DFT results

[r2SCAN+rVV10] SrSn3 (space group Pm-3m, #221): unit cell volume = 111.7 Å³, number of formula units Z = 1
[LDA] ordered Mg0.2Zn0.8S (space group I-4, #82): unit cell volume (20 atoms) = 385.6 Å³, volume per atom = 19.28 Å³
[r2SCAN+U] Ca2YFe4SbO12 (space group P-1, #2): unit cell volume = 982.4 Å³, number of atoms in the cell = 80, volume per atom = 12.28 Å³
[r2SCAN+U] Sc2GaTiO5 (space group Cm, #8): unit cell volume = 1917 Å³, number of atoms in the cell = 144, volume per atom = 13.31 Å³
[rev-vdW-DF2] LiIn2SbTe2 (space group I-4m2): unit cell volume = 413.3 Å³, number of atoms in the cell = 12
[mBEEF] Hg3SeTe2 (space group Cm, #8): unit cell volume = 395.9 Å³, number of formula units Z = 2, volume per atom = 32.99 Å³
[PBE] ZrCo2B2 (space group I4/mmm, #139): unit cell volume (10 atoms) = 103.4 Å³, volume per atom = 10.34 Å³
[r2SCAN+rVV10] In2BiSe (space group I41/amd, #141): unit cell volume = 438.6 Å³, number of formula units Z = 4, volume per atom = 27.41 Å³
[GFN1-xTB (tight binding)] PbSi3C2Ge2 (space group P3m1, #156): unit cell volume (8 atoms) = 138.8 Å³
[PBEsol+D3(BJ)] Sr3MgO4 (space group Pm-3m): unit cell volume (Z = 1) = 121.4 Å³, volume per atom = 15.17 Å³
[SevenNet-0 (machine-learned potential)] Na4TeO5 (space group P-1): unit cell volume = 256.0 Å³, number of formula units Z = 2, volume per atom = 12.80 Å³
[r2SCAN] Th3OsSe2 (space group C2/m, #12): unit cell volume (Z = 4) = 662.6 Å³
[HSE06] PdGa2 (space group Fm-3m, #225): unit cell volume = 209.3 Å³, number of atoms in the cell = 12, volume per atom = 17.44 Å³
[rVV10] Sn3PtS4Se4 (space group P3m1): unit cell volume (Z = 1) = 287.3 Å³, volume per atom = 23.94 Å³
[LDA] SnGeO2 (space group P4mm, #99): unit cell volume = 59.48 Å³, number of formula units Z = 1
[r2SCAN] Sc2B2S (space group R-3m, #166): unit cell volume (hexagonal axes) = 193.2 Å³, number of atoms in the cell = 15